Calculated properties

Within band alignment in G0W0 (on r2SCAN's bands), the (010) surface of Pb2ZrTiO8 (P2/c) (remark: about 0.3 eV more on a face of like energy) is found to have a surface quasiparticle ionisation energy (IE) from G_0W_0 of 8.09 eV and a depth of the G0W0 conduction band minimum below the vacuum level at the most stable surface of 4.85 eV.